Calculated properties

HSE gives monoclinic ordered Ta2.5Nb1.5N3 [C2/m] a unit-cell volume of 326.2 Å³ and a number of atoms in the cell of 28. SG4 gives moncheite (PtTe2) a unit cell volume of 71.47 Å³, a number of atoms in the cell of 3 and a volume per atom of 23.82 Å³.